First-principles data

rhombohedral MnHgS<sub>2</sub> (R-3m)
functional: r²SCAN
minimum manganese–sulfur bond distance d<sub>min</sub>: 2.35 angstrom
minimum mercury–sulfur bond distance d<sub>min</sub>: 3.20 angstrom

orthorhombic Al<sub>2</sub>GaPd<sub>5</sub> (Pbam)
functional: r²SCAN
minimum palladium–gallium bond distance d<sub>min</sub>: 2.51 angstrom
minimum palladium–aluminum bond distance d<sub>min</sub>: 2.58 angstrom

Mg2AlTaN4 (Pmn21)
functional: r²SCAN
minimum aluminum–nitrogen bond distance d<sub>min</sub>: 1.89 angstrom
minimum tantalum–nitrogen bond distance d<sub>min</sub>: 1.93 angstrom
minimum magnesium–nitrogen bond distance d<sub>min</sub>: 2.06 angstrom

tetragonal ZnCu<sub>3</sub>Sr<sub>2</sub>Sb<sub>4</sub> (P-4m2)
functional: r²SCAN
minimum copper–antimony bond distance d<sub>min</sub>: 2.57 angstrom
minimum zinc–antimony bond distance d<sub>min</sub>: 2.73 angstrom
minimum strontium–antimony bond distance d<sub>min</sub>: 3.48 angstrom

monoclinic NbSmO<sub>4</sub>
functional: r²SCAN
minimum niobium–oxygen bond distance d<sub>min</sub>: 1.85 angstrom
minimum samarium–oxygen bond distance d<sub>min</sub>: 2.38 angstrom

orthorhombic Al<sub>3</sub>Zn<sub>4</sub>Ca<sub>2</sub> (Cmce)
functional: r²SCAN
minimum zinc–aluminum bond distance d<sub>min</sub>: 2.61 angstrom
minimum calcium–zinc bond distance d<sub>min</sub>: 3.08 angstrom

BaPuO3 (Pnma)
functional: r2SCAN+U
minimum plutonium–oxygen bond distance d<sub>min</sub>: 2.23 angstrom
minimum barium–oxygen bond distance d<sub>min</sub>: 2.73 angstrom

rhombohedral IrY<sub>8</sub>Ge<sub>3</sub>Te<sub>4</sub> (R-3m)
functional: r2SCAN+rVV10
minimum yttrium–iridium bond distance d<sub>min</sub>: 2.83 angstrom
minimum yttrium–germanium bond distance d<sub>min</sub>: 2.88 angstrom
minimum yttrium–tellurium bond distance d<sub>min</sub>: 3.14 angstrom